{"compound": "Mn4RuSiB2", "space_group": "I4/mcm", "system": "(102) surface", "method": "r2SCAN meta-GGA", "work function [eV]": 4.31}